{"formula": "monoclinic Al3AgNi", "sg": "Cm", "case": "using the NiAgIr3 cell parameters", "xc": "PBEsol+DMFT", "Sommerfeld coefficient [mJ/(mol K²)]": 5.425}
{"formula": "BaTiAs2", "sg": "P63/mmc", "xc": "PBEsol+DMFT", "Sommerfeld coefficient [mJ/(mol K²)]": 2.288}
{"formula": "rhombohedral Ti2LiC", "sg": "R-3m", "xc": "PBEsol+DMFT", "Sommerfeld coefficient [mJ/(mol K²)]": 12.068}
{"formula": "cubic Al2CoIr", "sg": "Fm-3m", "xc": "PBEsol+DMFT", "Sommerfeld coefficient [mJ/(mol K²)]": 6.296}
{"formula": "cubic MnTaVGe", "sg": "F-43m", "xc": "PBEsol+DMFT", "Sommerfeld coefficient [mJ/(mol K²)]": 21.468}
{"formula": "3R-Nb2CS2", "case": "uniaxially strained by -0.8% along [11-20]", "xc": "PBEsol+DMFT", "Sommerfeld coefficient [mJ/(mol K²)]": 3.665}
{"formula": "hexagonal Al3FeTi2(10-10) surface", "sg": "P63/mmc", "case": "4.4 Å thick film", "xc": "PBEsol+DMFT", "Sommerfeld coefficient [mJ/(mol K²)]": 41.070}
{"formula": "tetragonal Co5Fe3", "sg": "I4/mmm", "xc": "PBEsol+DMFT", "Sommerfeld coefficient [mJ/(mol K²)]": 109.28}